DFT results

Calculations on La2O6PbTi [R3] with DFT (PBEsol) yield a cell volume (hexagonal axes) of 454.4 Å³, a number of formula units Z of 3 and a volume per atom of 15.15 Å³. With HSE06 hybrid DFT, we obtain for Tm2Ti2O7 [Fd-3m] a volume of the unit cell (88 atoms) of 994.4 Å³. Calculations on Mg2PbSc [P4/mmm] with HSE06 hybrid DFT yield a volume of the unit cell (4 atoms) of 90.12 Å³. Calculations on F4ORb2STe [Cm] with r2SCAN+D4 yield a unit-cell volume of 357.2 Å³, a number of formula units Z of 2 and a volume per atom of 19.85 Å³. With SevenNet-0 (machine-learned potential), we obtain for BrClCsHgI [P21/m] (remark: doubtful: it relaxed to a cell whose proportions differ from the given one's by over 8%) a cell volume of 483.2 Å³ and a number of atoms in the cell of 10. Calculations on Cu4P2Sc [P42/mnm] with r2SCAN meta-GGA yield a cell volume of 185.5 Å³ and a number of formula units Z of 2. Calculations on KLaNaNbO5 [P4/nmm] with r2SCAN meta-GGA yield a unit cell volume (Z = 2) of 277.9 Å³. With HSE06 hybrid DFT, we obtain for CuNb4 [C2/m] a volume of the unit cell of 169.3 Å³, a number of atoms in the cell of 10 and a volume per atom of 16.93 Å³. With r2SCAN meta-GGA, we obtain for L12 triiron aluminide a volume of the unit cell of 48.36 Å³ and a number of formula units Z of 1. With PET-OMat-S+D3(BJ) (machine-learned potential), we obtain for rhombohedral moly disulfide a unit-cell volume (hexagonal axes, Z = 3) of 157.1 Å³. With r2SCAN+D3(BJ), we obtain for Ti4AuC2S [P-6m2] a volume of the conventional unit cell of 103.7 Å³, a number of formula units Z of 1 and a volume per atom of 12.96 Å³. Calculations on Ca2O8Tc3 [C2/m] with HSE06 hybrid DFT yield a volume of the conventional unit cell of 336.4 Å³, a number of formula units Z of 2 and a volume per atom of 12.94 Å³. Calculations on wurtzite GaAs [P63mc] with DFT (PBE) yield a cell volume of 95.05 Å³ and a number of atoms in the cell of 4. Calculations on MoNTa [P4/nmm] with DFT (PBEsol) yield a unit cell volume (6 atoms) of 72.84 Å³. Calculations on ordered TiGa0.5Al1.5 [R-3m] with AM05 yield a unit cell volume (hexagonal axes) of 278.6 Å³, a number of atoms in the cell of 18 and a volume per atom of 15.48 Å³. With DFT (PBEsol), we obtain for cubic antiperovskite Ba3OSn a conventional cell volume of 156.4 Å³ and a number of formula units Z of 1.